{"compound": "thorium carbide Th2C", "space_group": "R-3m, No. 166", "method": "DFT-r2SCAN", "unit cell volume (hexagonal axes, 9 atoms) [Å³]": 224.4}
{"compound": "barium copper fluoride BaCuF4", "space_group": "Cmc2_1, No. 36", "method": "MACE-MPA-0 (machine-learned potential)", "unit cell volume [Å³]": 370.4, "number of formula units Z": 4}